| compound | space group | theory | result |
|---|---|---|---|
| Sr2NiMoO6 | I4/m | r²SCAN+U | average Bader charge of Sr 1.64 e; average Bader charge of Ni 1.38 e; average Bader charge of Mo 2.88 e; average Bader charge of O -1.26 e |
| Ta3Co5 | Cmcm | r²SCAN | average Bader charge of Ta 1.13 e; average Bader charge of Co -0.68 e |